DFT results

At the r²SCAN level, tetragonal ordered Ge0.5Si0.5S2 (I-4, #82) shows a unit cell volume (12 atoms) of 279.2 Å³.